DFT results

With DFT-PBEsol, we obtain for BeZn<sub>4</sub>SeTe<sub>4</sub> (No. 160) a unit cell volume (hexagonal axes, 30 atoms) of 768.3 Å³.
With DFT (LDA), we obtain for HfSiC<sub>2</sub> (No. 187) a unit cell volume (4 atoms) of 50.21 Å³.